DFT results

When the lanthanum aluminate (01-12) [R-3c]/palladium(100) [Fm-3m] interface is calculated with r²SCAN+rVV10 (remark: an idealized interface; this method failed its lab check), the inverse interface capacitance with frozen ions is 2.4 m²/F and the added equivalent oxide thickness with frozen ions is 0.8 Å.
We ran r²SCAN+rVV10 on the disilicon dinitride oxide (110) [Cmc21]/ruthenium(0001) [P63/mmc] interface (remark: an idealized interface; this method failed its lab check) and found that its inverse interface capacitance with frozen ions is -2.0 m²/F and its added equivalent oxide thickness with frozen ions is -0.7 Å.
We ran r²SCAN+rVV10 on the lanthanum oxide (0001) [P-3m1]/ruthenium(0001) [P63/mmc] interface (remark: an idealized interface; this method failed its lab check) and found that its inverse interface capacitance with frozen ions is -0.8 m²/F and its added equivalent oxide thickness with frozen ions is -0.3 Å.